Simulation summary

Task: estimate the DFT (r2SCAN) result for CsHgTlCl6 [P312] (+3% uniaxial strain along [11-20], other dimensions held).
Answer: effective mass of electrons 1.01 m_e

Task: estimate the DFT (r2SCAN) result for LaNi [Cmcm].
Answer: Drude plasma frequency in the a direction 4.7 eV, Drude plasma frequency along b 3.4 eV and ħω_p,c 5.3 eV

Q: What does HSE06, with r2SCAN's spin-orbit correction give for As2Br4Hg4Zn [I-4] (wavelength: 355, thickness: 2000, diameter: 80, bias: 5, gap: HSE06, bands: semilocal)?
A: The computed bandgap of the photodiode absorber is 2.49 eV.

Task: estimate the r2SCAN+U result for BaSr2CrF8 [P-1].
Answer: 24 component of the elastic stiffness tensor in Voigt notation -10.6 GPa, 25 component of the elastic stiffness tensor in Voigt notation 0.3 GPa, 26 component of the elastic stiffness tensor in Voigt notation 0.7 GPa, 34 component of the elastic stiffness tensor in Voigt notation -2.2 GPa, 35 component of the elastic stiffness tensor in Voigt notation 1.0 GPa and 36 component of the elastic stiffness tensor in Voigt notation 0.6 GPa

Q: What does HSE06+SOC give for valence-band holes in Ge2Nb2Ru3 [R3m]?
A: The S (600 K, doping 1e+18 cm⁻³) is 617 μV K⁻¹, the S (600 K, doping 1e+19 cm⁻³) is 445 μV K⁻¹, the S (600 K, doping 1e+20 cm⁻³) is 254 μV K⁻¹ and the S (600 K, doping 1e+21 cm⁻³) is 98 μV K⁻¹.

Task: estimate the DFT (r2SCAN) result for Au2Si2Sr [I4/mmm].
Answer: critical temperature for superconductivity with Coulomb parameter μ* = 0.10 1.2 K and critical temperature for superconductivity with Coulomb parameter μ* = 0.16 0.32 K

Q: What does DFT (r2SCAN) give for Cd3Mg2S4Te [Cmc2_1]?
A: The modulus of rigidity (G) is 18 GPa and the E-modulus is 48 GPa.

Task: estimate the DFT (r2SCAN) result for Ti2VW [F-43m].
Answer: orbital-resolved DOS at EF for Ti 3d (eV⁻¹ per Ti atom) 1.14, orbital-resolved DOS at EF for V 3d (eV⁻¹ per V atom) 1.04 and orbital-resolved DOS at EF for W 5d (eV⁻¹ per W atom) 0.63

Q: What does DFT (r2SCAN) give for Ca3Ni2Si4 [C2/m]?
A: The volume-normalised absorption cross-section of a small spherical particle in water over 400–700 nm is 21 μm²/μm³ and the volume-normalised absorption cross-section of a small spherical particle in water over 700–1350 nm is 5.7 μm²/μm³.

Task: estimate the GW (G0W0 from r2SCAN) result for pyrargyrite (Ag3SbS3) [R3c].
Answer: computed electronic band gap 1.7 eV
As measured, it has a band gap of 1.9 eV (approximate).

Q: What does hybrid DFT (HSE06) give for CdPb3S2Se2 [R3m] (under biaxial strain of -2.25% in the (11-20) plane)?
A: The unit-cell parameter a is 4.157 Å, the lattice parameter c is 40.25 Å, the ρ is 7.725 g/cm3, the ⟨dNN⟩ is 2.843 Å, the minimum first-shell distance around Pb is 2.893 Å and the longest Pb–X distance (X = first-shell neighbor) is 3.045 Å.

Task: estimate the DFT (r2SCAN) result for InMg2NbO6 [R3].
Answer: maximum thickness-shear electromechanical coupling coefficient k² 8.1 %, largest thin-film piezoelectric coefficient e31,f 1.13 C m⁻² and (e31,f²/ε)_max 8.6 GPa